Calculated properties

copper silver sulfide (space group Pnma)
functional: r2SCAN
energy separation between the two highest valence bands: 0.05 eV

Na2CdGeS4 (space group I-4)
functional: r2SCAN+rVV10
energy separation between the two highest valence bands: 0.33 eV

Ca4As2Te (space group Fd-3m)
functional: r2SCAN+rVV10
energy separation between the two highest valence bands: 0.00 eV

Sr$_2$CdBiAs (space group Cmc2$_1$)
functional: r2SCAN+rVV10
energy separation between the two highest valence bands: 0.06 eV

RbTlHg$_2$F$_8$ (space group P2/m)
functional: r2SCAN
energy separation between the two highest valence bands: 0.03 eV

C$_{14}$H$_{14}$BrF$_3$O$_2$ (space group P-1)
functional: r2SCAN+rVV10
energy separation between the two highest valence bands: 0.08 eV

AgInTeS (space group I212121)
functional: r2SCAN+rVV10
energy separation between the two highest valence bands: 0.00 eV

BaMg2OsH8 (space group P42/mmc)
functional: r2SCAN
energy separation between the two highest valence bands: 0.00 eV